Cu2InAlTe4 in I-42m, electrons / r2SCAN with spin–orbit coupling (remark: The undoped crystal's own electrons and holes change the coefficient by 10 μV/K or more up to 10¹⁸ per cm³ at 600 K and up to 10¹⁹ at 900 K, and the second set's often at heavier doping and lower temperature too. Those values hang on the gap, and on giving electrons and holes the same relaxation time. r2SCAN usually makes a gap too narrow. HSE06 gives these bands a gap of 1.00 eV) / thermopower S with 1e+18 carriers/cm³ at 900 K -212 μV/K / thermopower S with 1e+19 carriers/cm³ at 900 K -317 μV/K / thermopower S with 1e+20 carriers/cm³ at 900 K -171 μV/K / thermopower S with 1e+21 carriers/cm³ at 900 K -74 μV/K
double perovskite LiBa2ReO6 in #225, negative charge carriers (e⁻) / HSE06 with spin–orbit coupling / thermopower S with 1e+18 carriers/cm³ at 900 K -738 μV/K / thermopower S with 1e+19 carriers/cm³ at 900 K -540 μV/K / thermopower S with 1e+20 carriers/cm³ at 900 K -343 μV/K / thermopower S with 1e+21 carriers/cm³ at 900 K -152 μV/K
Sc6MoO12 in #148, negative charge carriers (e⁻) / HSE06 with spin–orbit coupling (remark: The electrons are so heavy that they may hop rather than move in bands, which the calculation assumes) / thermopower S with 1e+18 carriers/cm³ at 900 K -827 μV/K / thermopower S with 1e+19 carriers/cm³ at 900 K -628 μV/K / thermopower S with 1e+20 carriers/cm³ at 900 K -430 μV/K / thermopower S with 1e+21 carriers/cm³ at 900 K -232 μV/K
Ca2PtSnO6 in #14, negative charge carriers (e⁻) / r2SCAN with spin–orbit coupling / thermopower S with 1e+18 carriers/cm³ at 900 K -766 μV/K / thermopower S with 1e+19 carriers/cm³ at 900 K -569 μV/K / thermopower S with 1e+20 carriers/cm³ at 900 K -371 μV/K / thermopower S with 1e+21 carriers/cm³ at 900 K -178 μV/K
BaAu2GeTe4 in #23, holes / r2SCAN with spin–orbit coupling (remark: The undoped crystal's own electrons and holes change the coefficient by 10 μV/K or more up to 10¹⁹ per cm³ at 300 K, up to 10²⁰ at 600 K and up to 10²⁰ at 900 K, and the second set's often at heavier doping and lower temperature too. Those values hang on the overlap, and on giving electrons and holes the same relaxation time. r2SCAN can close a real gap. HSE06 gives these bands a gap of 0.11 eV) / thermopower S with 1e+18 carriers/cm³ at 900 K 7 μV/K / thermopower S with 1e+19 carriers/cm³ at 900 K 15 μV/K / thermopower S with 1e+20 carriers/cm³ at 900 K 73 μV/K / thermopower S with 1e+21 carriers/cm³ at 900 K 47 μV/K
LiPrGe in P-62m, electrons / r2SCAN with spin–orbit coupling (remark: The undoped crystal's own electrons and holes change the coefficient by 10 μV/K or more up to 10¹⁹ per cm³ at 300 K, up to 10²⁰ at 600 K and up to 10²⁰ at 900 K, and the second set's often at heavier doping and lower temperature too. Those values hang on the overlap, and on giving electrons and holes the same relaxation time. r2SCAN can close a real gap. In the DFT code and without spin-orbit coupling, HSE06 gives these bands no gap) / thermopower S with 1e+18 carriers/cm³ at 900 K -29 μV/K / thermopower S with 1e+19 carriers/cm³ at 900 K -33 μV/K / thermopower S with 1e+20 carriers/cm³ at 900 K -61 μV/K / thermopower S with 1e+21 carriers/cm³ at 900 K -40 μV/K
La2Si3O9 in #176, holes / HSE06 with spin–orbit coupling / thermopower S with 1e+18 carriers/cm³ at 900 K 790 μV/K / thermopower S with 1e+19 carriers/cm³ at 900 K 592 μV/K / thermopower S with 1e+20 carriers/cm³ at 900 K 394 μV/K / thermopower S with 1e+21 carriers/cm³ at 900 K 194 μV/K
Ga3BN4 in #8, negative charge carriers (e⁻) / HSE06 with spin–orbit coupling / thermopower S with 1e+18 carriers/cm³ at 900 K -483 μV/K / thermopower S with 1e+19 carriers/cm³ at 900 K -288 μV/K / thermopower S with 1e+20 carriers/cm³ at 900 K -119 μV/K